First-principles data

compound & space group & case & theory & formation energy [eV] \\
\hline
AgLa2N & Cmcm, orthorhombic & neutral vacancy on the N sublattice, under nitrogen-rich conditions & r²SCAN & 3.07 \\
CdRb2P2O7 & P2_1/c, monoclinic & neutral vacancy on the O sublattice, lattice site 4e, (x, y, z) = (0.24, 0.66, 0.18), at the O-rich chemical potential & r²SCAN & 4.10 \\